Computed values

With r²SCAN+rVV10, we obtain for TlAgO2 in R-3m, no. 166 a volume of the unit cell (hexagonal axes) of 192.4 Å³, a number of formula units Z of 3 and a volume per atom of 16.03 Å³.
With SevenNet-l3i5 (machine-learned potential), we obtain for LaFeAl4 in Pmma, no. 51 a volume of the unit cell (Z = 2) of 217.9 Å³.
Calculations on Y3Pt2Cd4 in C2/m with PET-OMAD-S (machine-learned potential) yield a volume of the unit cell (Z = 2) of 398.0 Å³.
With DFT (LDA), we obtain for HgCl2 in P3m1, no. 156 a volume of the unit cell of 215.1 Å³ and a number of formula units Z of 3.
With GFN1-xTB (tight binding), we obtain for diamond-cubic Ge in Fd-3m, no. 227 a volume of the unit cell (8 atoms) of 195.0 Å³.
With DFT-r2SCAN, we obtain for Ba6Au5As in Immm, no. 71 a volume of the unit cell (24 atoms) of 764.6 Å³.
Calculations on AgMoCl4 in C2/c with r²SCAN+U+rVV10 yield a volume of the unit cell of 583.0 Å³, a number of atoms in the cell of 24 and a volume per atom of 24.29 Å³.
With DFT-r2SCAN, we obtain for W7Ge in P4/mmm, no. 123 a volume of the unit cell (Z = 1) of 125.4 Å³.
Calculations on Al3GaP2As2 in Amm2, no. 38 with vdW-DF-cx yield a volume of the unit cell of 355.1 Å³ and a number of atoms in the cell of 16.
With DFT-r2SCAN, we obtain for LaNi4Pt in Cmmm a volume of the unit cell of 178.6 Å³, a number of atoms in the cell of 12 and a volume per atom of 14.88 Å³.
With DFT-r2SCAN, we obtain for Pb2CuF6 in I4/mmm, no. 139 a volume of the unit cell (18 atoms) of 243.7 Å³.
Calculations on GaIn2BAs4 in P3m1 with r²SCAN-L yield a volume of the unit cell (Z = 1) of 188.3 Å³.